Calculated properties

SiSe (space group Cmc2₁) / HSE06+D3 (remark: doubtful) / unit-cell volume 201.4 Å³ / number of formula units Z 4 / volume per atom 25.18 Å³
CaCu₂SiSe₄ (space group I4̄2m) / r²SCANh / cell volume V (16 atoms) 368.8 Å³
high-temperature tetragonal La₂NiO₄ / PET-OMat-S (machine-learned potential) / conventional cell volume 191.9 Å³ / number of atoms in the cell 14 / volume per atom 13.71 Å³
CrAu12Zn3 (space group P4/mmm) / r2SCAN meta-GGA / unit cell volume 268.2 Å³ / number of atoms in the cell 16
Mg2Au3SbO6 (space group C2/m) / HSE06 hybrid DFT / unit cell volume 311.8 Å³ / number of atoms in the cell 24
chromium tin fluoride (Cr₂SnF₈) (space group P2/c) / r2SCAN meta-GGA / volume of the unit cell (22 atoms) 312.0 Å³
cadmium selenide (Cd₃Se₄) (space group P4̄2₁m) / r²SCAN+D4 / conventional cell volume 373.8 Å³ / number of atoms in the cell 14
SeO₂ (space group P2₁2₁2₁) / r²SCAN+rVV10 / unit cell volume (Z = 4) 171.7 Å³
cadmium mercury zinc selenide (Cd₃Hg₃Zn₂Se₈) (space group Cmm2) / DFT (PBE) / unit cell volume 912.0 Å³ / number of atoms in the cell 32
Na2MnCl4 (space group Cmmm) / r²SCAN+U+rVV10 / conventional cell volume (14 atoms) 330.5 Å³ / volume per atom 23.61 Å³
TlInSe2 (space group I-4m2) / r²SCAN+rVV10 / conventional cell volume 229.5 Å³ / number of formula units Z 2
Sc₆CoRh₅ intermetallic (space group Cmmm) / r2SCAN meta-GGA / cell volume 393.8 Å³ / number of formula units Z 2 / volume per atom 16.41 Å³